Zn₃Sn₂O₇ (Cmc2₁, orthorhombic) by r²SCAN => total spin moment 0.00 μB/formula unit
Rh2Si (Pnma) by PBE => total spin moment 0.00 μB/formula unit
Fe₃GaC (R3̄m, rhombohedral) by r²SCAN => total spin moment 0.00 μB/formula unit
MgCoO₂ (R3̄m, rhombohedral) by LAK (remark: other calculations of this phase find no net moment) => total spin moment 3.0 μB/formula unit
Mn2OSe (R-3m) by r²SCAN => total spin moment 0.00 μB/formula unit
Ni₃RhGa₄ (R3, rhombohedral) by r²SCAN => total spin moment 0.00 μB/formula unit
In₃GaP₄ (Pmn2₁, orthorhombic) by HSE06 => total spin moment 0.00 μB/formula unit
K₂PaV₂O₇ (C2/m, monoclinic) by r²SCAN+U => total spin moment 3.0 μB/formula unit